Computed values

LaLiS2 (I4_1/amd, no. 141)
functional: GGA-PBEsol
volume of the conventional unit cell (Z = 4): 367.7 Å³

ZnSe (R-3m, no. 166)
functional: DFT-LDA
volume of the conventional unit cell (hexagonal axes, 12 atoms): 287.3 Å³

ordered In0.5Ga0.5P0.5Sb0.5 (R3m, no. 160)
functional: optB88-vdW
cell volume (hexagonal axes): 342.3 Å³
number of atoms in the cell: 12

ordered Cd0.5Hg0.5CuS2 (P3m1, no. 156)
functional: r²SCAN
cell volume (8 atoms): 168.6 Å³
volume per atom: 21.07 Å³

LiBa4CuO4(CO3)2 (I-42m)
functional: r²SCAN
cell volume: 506.5 Å³
number of atoms in the cell: 36

AlGa2In2P5 (Cm, no. 8)
functional: GGA-PBEsol
volume of the unit cell: 442.5 Å³
number of formula units Z: 2

Hf2Pd6Au (C2/m)
functional: r²SCAN
conventional cell volume (18 atoms): 290.0 Å³

Co (Pm-3n, no. 223)
functional: SevenNet-l3i5 (machine-learned potential)
volume of the unit cell (8 atoms): 88.47 Å³
volume per atom: 11.06 Å³

Ir2Rh3Cr (P2_1/m, no. 11)
functional: r²SCAN
unit cell volume: 165.0 Å³
number of formula units Z: 2

CuMgBa (P-6m2, no. 187)
functional: BLYP
unit cell volume (Z = 1): 95.86 Å³

InGa4P5 (I-4)
functional: GGA-PBEsol
volume of the unit cell (20 atoms): 421.0 Å³

AlVBi2O6 (P4/mmm, no. 123)
functional: r²SCAN
unit cell volume: 112.1 Å³
number of formula units Z: 1
volume per atom: 11.21 Å³

C4H9PO4S (Pc, no. 7)
functional: rVV10
remark: doubtful: the cell isn't fully relaxed
volume of the conventional unit cell: 410.4 Å³
number of formula units Z: 2

Ru6Ir (R-3m, no. 166)
functional: GGA-PBEsol
unit cell volume (hexagonal axes, 21 atoms): 282.9 Å³
volume per atom: 13.47 Å³

Ga2La (P6/mmm, no. 191)
functional: DFT-LDA
unit-cell volume: 67.63 Å³
number of atoms in the cell: 3

tetradymite-type Bi2Te2Se (R-3m)
functional: rev-vdW-DF2
cell volume V (hexagonal axes, 15 atoms): 493.9 Å³